compound & symmetry & method & mean distance from Ca to its 12 nearest neighbours [Å] \\
\hline
ordered Sr1.5Ca0.5Au3Ag & F222 & r²SCAN & 3.315 \\